At the r2SCAN, harmonic, at constant volume level, Co1 Ge2 Sm1 (Cmcm) shows an isochoric heat capacity at 298 K from r2SCAN harmonic lattice dynamics of 94.0 J/(mol K).
At the r2SCAN+rVV10, harmonic, at constant volume level, As3 Na1 O12 Sn2 (R-3) (element: Sn) shows an isochoric heat capacity at 298 K from r2SCAN harmonic lattice dynamics of 326 J/(mol K).
At the r2SCAN, harmonic, at constant volume level, B1 Be2 Co2 Ni1 (Cmcm) (element: Ni) shows an isochoric heat capacity at 298 K from r2SCAN harmonic lattice dynamics of 114.0 J/(mol K).
At the r2SCAN+rVV10, harmonic, at constant volume level, ReTe2 (P21/c) (element: Te) shows an isochoric heat capacity at 298 K from r2SCAN harmonic lattice dynamics of 71.1 J/(mol K).
At the r2SCAN, harmonic, at constant volume level, Ba1 Bi1 Cs1 (Pnma) (element: Ba) shows an isochoric heat capacity at 298 K from r2SCAN harmonic lattice dynamics of 74.4 J/(mol K).
According to r2SCAN, harmonic, at constant volume, Hf1 Sb1 Tc1 (Pnma) (element: Sb) has an isochoric heat capacity at 298 K from r2SCAN harmonic lattice dynamics of 71.1 J/(mol K).
At the r2SCAN, harmonic, at constant volume level, KLiTe (P4/nmm) shows an isochoric heat capacity at 298 K from r2SCAN harmonic lattice dynamics of 70.5 J/(mol K).
At the r2SCAN+rVV10, harmonic, at constant volume level, Cl1 I1 Tl1 (I4/mmm) shows an isochoric heat capacity at 298 K from r2SCAN harmonic lattice dynamics of 73.5 J/(mol K).
According to r2SCAN, harmonic, at constant volume, ordered NaAgBr1.5Cl0.5 (P4/mmm) has an isochoric heat capacity at 298 K from r2SCAN harmonic lattice dynamics of 97.2 J/(mol K).
At the r2SCAN, harmonic, at constant volume level, CsMgBr3 (P63/mmc) shows an isochoric heat capacity at 298 K from r2SCAN harmonic lattice dynamics of 120.5 J/(mol K).
According to r2SCAN, harmonic, at constant volume, CaFe2O4-type BaLa2O4 (element: Ba) has an isochoric heat capacity at 298 K from r2SCAN harmonic lattice dynamics of 155.4 J/(mol K).
According to r2SCAN, harmonic, at constant volume, calcium fluoride (CaF2) (Pnma) has an isochoric heat capacity at 298 K from r2SCAN harmonic lattice dynamics of 65.1 J/(mol K). Measurements on CaF2 (fluorite, Fm-3m) find a heat capacity of 67.03 J/(mol K) (298 K).
At the r2SCAN+rVV10, harmonic, at constant volume level, Cs2SnI6 (Fm-3m) (element: Cs) shows an isochoric heat capacity at 298 K from r2SCAN harmonic lattice dynamics of 221.4 J/(mol K).
According to r2SCAN, harmonic, at constant volume, Li8Ca3MgF16 (P4/nmm) has an isochoric heat capacity at 298 K from r2SCAN harmonic lattice dynamics of 574 J/(mol K).
At the r2SCAN, harmonic, at constant volume level, H4 Ni1 Y1 (Cmcm) (element: Ni) shows an isochoric heat capacity at 298 K from r2SCAN harmonic lattice dynamics of 71.4 J/(mol K).
At the r2SCAN, harmonic, at constant volume level, SrCaSi (Pnma) shows an isochoric heat capacity at 298 K from r2SCAN harmonic lattice dynamics of 71.1 J/(mol K).
At the r2SCAN, harmonic, at constant volume level, Li1 Sc1 Sn2 (P4/mmm) (element: Sn) shows an isochoric heat capacity at 298 K from r2SCAN harmonic lattice dynamics of 94.0 J/(mol K).
At the r2SCAN, harmonic, at constant volume level, NdAuSb (P63/mmc) shows an isochoric heat capacity at 298 K from r2SCAN harmonic lattice dynamics of 73.2 J/(mol K).
According to r2SCAN, harmonic, at constant volume, BBO (BaB2O4) (P212121) has an isochoric heat capacity at 298 K from r2SCAN harmonic lattice dynamics of 106.4 J/(mol K). When BaB2O4 (β, R3c) is measured, the heat capacity is 111 J/(mol K) (single crystal, 298 K).
At the r2SCAN, harmonic, at constant volume level, CuBe2 (Fd-3m) shows an isochoric heat capacity at 298 K from r2SCAN harmonic lattice dynamics of 54.0 J/(mol K).
At the r2SCAN, harmonic, at constant volume level, As1 Cs8 F21 Hf4 (P3m1) shows an isochoric heat capacity at 298 K from r2SCAN harmonic lattice dynamics of 762 J/(mol K).
According to r2SCAN, harmonic, at constant volume, ThAl2 (P6/mmm) has an isochoric heat capacity at 298 K from r2SCAN harmonic lattice dynamics of 67.8 J/(mol K).
According to r2SCAN, harmonic, at constant volume, anticotunnite magnesium germanide (Mg2Ge) (element: Ge) has an isochoric heat capacity at 298 K from r2SCAN harmonic lattice dynamics of 69.9 J/(mol K). As measured, Mg2Ge (Fm-3m) has a heat capacity of 16.62 cal/(mol K) (298 K).
At the r2SCAN+rVV10, harmonic, at constant volume level, Cd1 Cs1 Cu1 Te2 (I-4m2) (element: Cu) shows an isochoric heat capacity at 298 K from r2SCAN harmonic lattice dynamics of 123.0 J/(mol K).